With DD-RSH-CAM, we obtain for iron replacing arsenic in triclinic As4Cu6S9 (P1, triclinic) (at (0.87, 0.29, 0.37), Wyckoff 1a) a (−/2−) thermodynamic transition level above the valence band edge of 1.12 eV and a (−/2−) thermodynamic transition level below the conduction band edge of 0.15 eV.